First-principles data

## Zn3PrBi2 (P-3m1)
MACE-MPA-0 (machine-learned potential) results
remark: without LO-TO splitting
highest-frequency Γ mode without LO–TO splitting: 121 cm-1

## GaAl3P2Bi2 (R3m), +1.5% biaxial strain in the (0001) plane
SG4 results
remark: without LO-TO splitting
highest-frequency Γ mode without LO–TO splitting: 415 cm-1